compound	space group	case	theory	result
ThFe2GaC	Cmcm	double counting: fixed, bands: pbesol, kelvin: 600	PBEsol+DMFT at 600 K with a fixed double counting	magnetic-ion PDOS normalized to the total DOS at the poorer DMFT gap edge (0 when the gap is absent or determined by a wide band) 0.00 %
TiFe2GaC2	P63/mmc	double counting: fixed, bands: r2scan, kelvin: 600	r²SCAN+DMFT at 600 K with a fixed double counting	magnetic-ion PDOS normalized to the total DOS at the poorer DMFT gap edge (0 when the gap is absent or determined by a wide band) 0.00 %
hexagonal NiPd	P-6m2, no. 187	u: 4.0, double counting: fixed, bands: pbesol, kelvin: 600	PBEsol+DMFT at 600 K with U = 4 eV and a fixed double counting	magnetic-ion PDOS normalized to the total DOS at the poorer DMFT gap edge (0 when the gap is absent or determined by a wide band) 0.00 %
orthorhombic RuO(OH)	Pmn2_1, no. 31	double counting: following, bands: pbesol, kelvin: 600	PBEsol+DMFT at 600 K	magnetic-ion PDOS normalized to the total DOS at the poorer DMFT gap edge (0 when the gap is absent or determined by a wide band) 0.00 %; quasiparticle renormalization factor Z (DMFT) 0.58
tetragonal TiNb5Mn9Sn4Ge	I-4, no. 82	double counting: fixed, bands: r2scan, kelvin: 600	r²SCAN+DMFT at 600 K with a fixed double counting	magnetic-ion PDOS normalized to the total DOS at the poorer DMFT gap edge (0 when the gap is absent or determined by a wide band) 0.00 %
ZrNiAsH	P-6m2	-	PBEsol+DMFT at 600 K with a fixed double counting	magnetic-ion PDOS normalized to the total DOS at the poorer DMFT gap edge (0 when the gap is absent or determined by a wide band) 0.00 %
tetragonal nitinol	I4/mmm, no. 139	-	r²SCAN+DMFT at 600 K with a fixed double counting	magnetic-ion PDOS normalized to the total DOS at the poorer DMFT gap edge (0 when the gap is absent or determined by a wide band) 0.00 %
Ni3SnN	Pm-3m	double counting: fixed, bands: r2scan, kelvin: 600	r²SCAN+DMFT at 600 K with a fixed double counting	magnetic-ion PDOS normalized to the total DOS at the poorer DMFT gap edge (0 when the gap is absent or determined by a wide band) 0.00 %
orthorhombic MnFe	Pmma, no. 51	-	PBEsol+DMFT at 600 K with a fixed double counting	magnetic-ion PDOS normalized to the total DOS at the poorer DMFT gap edge (0 when the gap is absent or determined by a wide band) 0.00 %; DMFT lasting moment m averaged over the Mn sites 3.22 Bohr magnetons
Hf2Ti3Fe6Co2Sn3	R-3m	double counting: fixed, bands: r2scan, kelvin: 600	r²SCAN+DMFT at 600 K with a fixed double counting	magnetic-ion PDOS normalized to the total DOS at the poorer DMFT gap edge (0 when the gap is absent or determined by a wide band) 0.00 %
Ni5Rh6Be5	P4/mmm	double counting: fixed, kelvin: 600	PBEsol+DMFT at 600 K with a fixed double counting	magnetic-ion PDOS normalized to the total DOS at the poorer DMFT gap edge (0 when the gap is absent or determined by a wide band) 0.00 %